Calculated properties

Q: What does r2SCAN meta-GGA give for Hf and Nb on each other's sites in HfNb2Si2 (P4/mbm) (charge: 0)?
A: The formation energy of a pair of neighbouring anti-site defects is 0.30 eV.